Calculated properties

ZrCo2P12 [C2/c] was studied in DFT-PBE, where its unit-cell volume (60 atoms) equals 929.4 Å³. Ga2S2Te [No. 109] was studied in DFT (LDA), where its unit-cell volume (20 atoms) equals 484.1 Å³ and its volume per atom equals 24.20 Å³. PdCu8 [I4/mmm] was studied in DFT-PBEsol, where its unit-cell volume equals 210.8 Å³ and its number of formula units Z equals 2. Within SevenNet-l3i5 (machine-learned potential), NaIn3 [No. 221] is found to have a unit-cell volume of 105.8 Å³ and a number of atoms in the cell of 4. Within MACE-MPA-0 (machine-learned potential), Pt7Ge3Si [No. 187] is found to have a unit-cell volume of 179.5 Å³ and a number of atoms in the cell of 11. Within DFT (LDA), BaMgAu2Zn [I-4m2] is found to have a unit-cell volume (Z = 2) of 220.0 Å³ and a volume per atom of 22.00 Å³. LaThI4 [Pmma] was studied in vdW-DF3-opt2, where its unit-cell volume (Z = 2) equals 446.2 Å³. Within PBE0, TaMn2 [P63/mmc] is found to have a unit-cell volume (Z = 4) of 192.1 Å³ and a volume per atom of 16.01 Å³. Within GFN1-xTB (tight binding), Sn5Ge5Si2 [No. 8] is found to have a unit-cell volume (24 atoms) of 648.6 Å³. Within DFT-PBEsol, copper cadmium tin selenide [No. 38] is found to have a unit-cell volume of 387.1 Å³ and a number of formula units Z of 2. barium silicide [No. 212] was studied in DFT-HSE06, where its unit-cell volume (12 atoms) equals 303.0 Å³ and its volume per atom equals 25.25 Å³. Within DFT-PBEsol, Ta2Ni [No. 129] is found to have a unit-cell volume of 91.51 Å³ and a number of formula units Z of 2.